Calculated properties

At the hybrid DFT (HSE06) level, the Mo-Ir compound MoIr (Cmmm) shows a density of states within about 0.2 eV of the Fermi level of 0.649 states/eV per atom and a mean Fermi velocity of 4.454 10⁵ m/s.